Calculated properties

Within r2SCANh, orthorhombic CaAlB₃O₇ in Cmme is found to have a computed least direct gap of 6.89 eV, a density of 3.47 g/cm³ and an energy above competing phases of -7 meV/atom. Measurements on CaAlB3O7 (Cmme) find a density of 3.37 g/cm³ (johachidolite).

rhombohedral Ag₂SiTeO₆ in R3 was studied in SevenNet-0 (machine-learned potential), where its volume equals 12.8 Å³/atom.

trigonal YAlWO₆ in P312 was studied in RPA@r2SCAN, where its formation energy equals -3.04 eV/atom.

triclinic C₂₂H₂₂N₂O₆ in P1̄ was studied in r2SCAN+rVV10, where its energy above hull equals 155 meV/atom, its cohesive energy equals 5.06 eV/atom and its density equals 1.47 g/cm³.

Within DFT (r2SCAN), orthorhombic Ir₂ZnSn₂ in Immm is found to have a plasma frequency of 5.38 eV, a rms Fermi velocity of 7.11 ×10⁵ m/s, a resistivity times mean free path of 12.7 ×10⁻¹⁶ Ω m², a lowest plasma frequency of 4.78 eV, a highest plasma frequency of 6.18 eV and a resistivity times mean free path along best axis of 10.2 ×10⁻¹⁶ Ω m².

AgCo7 in P4/mmm was studied in EAM (force field), where its bulk modulus equals 164 GPa.

Within DFT-PBEsol, the point defect C_{N} (site 7 of 8) in monoclinic YSc₄In₃N₈ in Cm (1 in 16) (remark: doubtful) is found to have a net spin moment of the cell of 0.298 μB and a largest spin moment on one atom of 0.097 μB.

Ca3RuGa3 in C2/m was studied in DFT (r2SCAN), where its unscreened plasma energy of free electrons equals 2.54 eV, its least unscreened plasma energy over polarisations equals 1.30 eV, its lowest plasmon equals 12.74 eV, its plasmonic quality −ε1/ε2 at 633 nm equals 0.11, its sunlight absorbed by an opaque piece equals 45 % and its daylight through a 10 nm film equals 32 %.